{"formula": "Ti6CoRh", "sg": "I4/mmm", "xc": "r2SCAN", "electron occupation of the 3d subshell per titanium atom": 2.9, "EF-referenced center of mass of the occupied Ti 3d partial DOS [eV]": -1.38, "electron occupation of the 3d subshell per cobalt atom": 7.8, "EF-referenced center of mass of the occupied Co 3d partial DOS [eV]": -2.34, "electron occupation of the 4d subshell per rhodium atom": 8.3, "EF-referenced center of mass of the occupied Rh 4d partial DOS [eV]": -3.60}
{"formula": "LaRh2Bi", "sg": "R-3m", "xc": "r2SCAN", "electron occupation of the 6s subshell per bismuth atom": 1.6, "EF-referenced center of mass of the occupied Bi 6s partial DOS [eV]": -11.83, "electron occupation of the 6p subshell per bismuth atom": 3.3, "EF-referenced center of mass of the occupied Bi 6p partial DOS [eV]": -3.73}